Compound  Space group  Method  max. P-wave velocity VP over all directions [km/s]  min. single-crystal sound speed (all directions) [km/s]
CaTi2SnO6  Amm2  r²SCAN  7.56  2.45